At the r2SCAN+rVV10 level, rhombohedral Rb<sub>3</sub>Cu<sub>3</sub>P<sub>2</sub> (space group R-3m) shows a density of 4.23 g/cm³, an energy above competing phases of -28 meV/atom and a cohesive energy of 3.12 eV/atom.
According to r2SCAN, orthorhombic Y<sub>2</sub>Ru (space group Pnma) has a density of 6.41 g/cm³, an energy above competing phases of 46 meV/atom, a cohesive energy of 5.13 eV/atom and a states at Fermi level of 0.39 per eV per atom.